First-principles data

When LaIrBeH in P4/nmm, no. 129 is calculated with r2SCAN, the cell volume V (8 atoms) is 124.9 Å³ and the volume per atom is 15.61 Å³. When Tl2PbThS4 in P2/m, no. 10 is calculated with r2SCAN+rVV10, the cell volume V (8 atoms) is 225.4 Å³. We ran r2SCAN on Mo2Ga2C in P63/mmc and found that its cell volume V (Z = 2) is 144.5 Å³ and its volume per atom is 14.45 Å³. We ran SevenNet-0 (machine-learned potential) on In5As4Sb in R3m, no. 160 and found that its cell volume V (hexagonal axes) is 929.7 Å³ and its number of formula units Z is 3. We ran EAM (force field) on Co2NiAl in P4/mmm, no. 123 (remark: doubtful: it relaxed to a cell whose proportions differ from the given one's by over 8%) and found that its cell volume V is 49.26 Å³ and its number of atoms in the cell is 4. When VMoCoAgZnSi in P1, no. 1 is calculated with r2SCAN, the cell volume V (78 atoms) is 1045 Å³. When Sc3Ir2Zn in P4/mmm is calculated with r2SCAN+D3(BJ)-ATM, the cell volume V (Z = 1) is 101.9 Å³. When YCu2 in Imma, no. 74 is calculated with BEEF-vdW, the cell volume V (Z = 4) is 221.5 Å³ and the volume per atom is 18.46 Å³. When CuNi2O4 in Fd-3m is calculated with r2SCAN, the cell volume V is 533.7 Å³ and the number of formula units Z is 8. When NaClO4 in I41/a, no. 88 is calculated with PBE0, the cell volume V (24 atoms) is 318.7 Å³. When RbSnCl3 in P21/m, no. 11 is calculated with r2SCAN, the cell volume V (10 atoms) is 332.9 Å³. We ran r2SCAN on BPON2 in Cc and found that its cell volume V (20 atoms) is 182.4 Å³.